In2SnTe4 in No. 82, conduction electrons by HSE06+SOC -> Seebeck coefficient at 300 K (doping 1e+18 per cm³) -356 μV/K, Seebeck coefficient at 300 K (doping 1e+19 per cm³) -168 μV/K, Seebeck coefficient at 300 K (doping 1e+20 per cm³) -47 μV/K
CaMgGe in No. 189, +2.4% [0001] uniaxial strain by PBE0 (remark: doubtful: the run may have ended in a false, metastable or unconverged electronic or spin state) -> calculated smallest direct gap 0.513 eV
V2Fe3Rh3 in No. 47 by r2SCAN meta-GGA -> density 9.16 g/cm³
LaNi2Si2 in No. 129 by r2SCAN meta-GGA -> shear modulus 63.3 GPa, Young's modulus 163 GPa, Poisson ratio 0.29, density 6.45 g/cm³, hydrostatic bulk modulus 129 GPa, universal anisotropy index 0.79
KF·4H2O in No. 14 by r2SCAN and r2SCAN+rVV10 -> static dielectric constant 4.2
C14 HfAl2 in No. 194, free holes by r2SCAN+SOC (remark: The undoped crystal's own electrons and holes change the coefficient by 10 μV/K or more up to 10²¹ per cm³ at 300 K, up to 10²¹ at 600 K and up to 10²¹ at 900 K, and the second set's often at heavier doping and lower temperature too. Those values, of which some even have their sign reversed, hang on the overlap, and on giving electrons and holes the same relaxation time. HSE06 gives these bands no gap) -> Seebeck coefficient at 300 K (doping 1e+18 per cm³) -11 μV/K, Seebeck coefficient at 300 K (doping 1e+19 per cm³) -11 μV/K, Seebeck coefficient at 300 K (doping 1e+20 per cm³) -7 μV/K, Seebeck coefficient at 300 K (doping 1e+21 per cm³) 38 μV/K
MnFe3Ga2 in No. 15 by r2SCAN meta-GGA -> formation energy -0.09 eV per atom
Zr3Co2Ru in P4/mmm by r2SCAN meta-GGA -> elastic constant (C11) 276 GPa, elastic constant (C12) 92.9 GPa, elastic constant (C13) 90.9 GPa, elastic constant (C33) 264 GPa, elastic constant (C44) 65.2 GPa, elastic constant (C66) 62.2 GPa